crystal, symmetry, theory, remark, result
C₄Ti₃V, "R-3m, no. 166", r2SCAN meta-GGA, -, "cell volume V (hexagonal axes, 24 atoms) 235.0 Å³; volume per atom 9.790 Å³"
NiO₂₄P₆Ti₄, "R-3, no. 148", r²SCAN+U, -, "cell volume V (hexagonal axes, Z = 3) 1305 Å³; volume per atom 12.43 Å³"
BaO₃Th, "Pnma, no. 62", r²SCAN+rVV10, -, cell volume V 361.8 Å³; number of atoms in the cell 20
PbSi4C5, Imm2, r2SCAN meta-GGA, -, cell volume V 232.0 Å³; number of formula units Z 2; volume per atom 11.60 Å³
Sc3IrGaAl2SnGe, Ima2, DFT (PBEsol), -, cell volume V 650.0 Å³; number of formula units Z 4; volume per atom 18.06 Å³
Ag₄Se₄Si, "Cm, no. 8", r2SCAN meta-GGA, -, cell volume V (18 atoms) 410.8 Å³; volume per atom 22.82 Å³
L10 FeNi, "P4/mmm, no. 123", PW91, -, cell volume V (Z = 1) 22.60 Å³
B3 BeS, -, DFT (PBE), -, cell volume V (8 atoms) 115.9 Å³
HoFeO3, Pnma, r2SCAN meta-GGA, -, cell volume V (20 atoms) 221.4 Å³
Ag5Te2S, Fmmm, DFT (PBE), -, cell volume V (Z = 8) 1528 Å³
Br₃CuSr, "Pna2₁, no. 33", r²SCAN+rVV10, -, cell volume V 551.8 Å³; number of atoms in the cell 20
B2 GaRu, -, RPBE, -, cell volume V (2 atoms) 28.62 Å³; volume per atom 14.31 Å³
Pd4S, P-421c, HSE06 hybrid DFT, -, cell volume V (10 atoms) 148.2 Å³; volume per atom 14.82 Å³
chalcopyrite CdP₂Sn, -, r²SCAN+rVV10, -, cell volume V (Z = 4) 403.5 Å³
InN₃Sc₂, "I4/mmm, no. 139", DFT (PBEsol), -, cell volume V 140.3 Å³; number of formula units Z 2; volume per atom 11.69 Å³
CHfN₃Ti₃, "R3m, no. 160", DFT (PBE), -, cell volume V (hexagonal axes) 247.8 Å³; number of atoms in the cell 24
SnSr₄Te₅, "I4/mmm, no. 139", r2SCAN meta-GGA, -, cell volume V 735.1 Å³; number of atoms in the cell 20; volume per atom 36.76 Å³
KCrO2, P63/mmc, r2SCAN meta-GGA, not the ground state, cell volume V (8 atoms) 95.92 Å³
CdK₂Se₄Si, "I-4, no. 82", r²SCAN+D3(BJ), -, cell volume V (Z = 2) 465.4 Å³
C₆H₄N₂Se, "P2₁/c, no. 14", r²SCAN+rVV10, -, cell volume V 608.4 Å³; number of atoms in the cell 52
BiCa₂MgN, "P4/mmm, no. 123", DFT (PBEsol), -, cell volume V 104.1 Å³; number of atoms in the cell 5
AgHS, "P2₁3, no. 198", r2SCAN meta-GGA, -, cell volume V (Z = 4) 253.7 Å³; volume per atom 21.14 Å³
La3Ir3Si7, Amm2, r2SCAN meta-GGA, -, cell volume V 491.9 Å³; number of formula units Z 2
C₂KN₂Rh, "Cmcm, no. 63", r2SCAN meta-GGA, -, cell volume V (Z = 4) 399.4 Å³; volume per atom 16.64 Å³
NiRhF6, R-3, PET-OMat-S (machine-learned potential), -, cell volume V (hexagonal axes) 303.1 Å³; number of atoms in the cell 24
NbO₅Ta, "C2/m, no. 12", r2SCAN meta-GGA, -, cell volume V (28 atoms) 387.6 Å³
Al₂Na₂SSe₂Te, "C2, no. 5", PET-MAD-S 1.6 (machine-learned potential), -, cell volume V 430.4 Å³; number of atoms in the cell 16
AlHgPSe, "R3m, no. 160", PET-OMat-S (machine-learned potential), -, cell volume V (hexagonal axes) 297.0 Å³; number of atoms in the cell 12
In₃RhY₂, "Pmm2, no. 25", r2SCAN meta-GGA, -, cell volume V (Z = 1) 143.5 Å³
Al₂BiO₆Y, "P-3m1, no. 164", r2SCAN meta-GGA, -, cell volume V (10 atoms) 122.7 Å³
Co₄MoTi, "F-43m, no. 216", MACE-MPA-0 (machine-learned potential), -, cell volume V (24 atoms) 294.1 Å³; volume per atom 12.25 Å³
GaSb-I, -, WC, -, cell volume V (8 atoms) 228.4 Å³